Task: estimate the r2SCAN+rVV10 result for orthorhombic Mg22SnTe24 [#38].
Answer: unit cell volume 3166 Å³, number of atoms in the cell 94 and volume per atom 33.68 Å³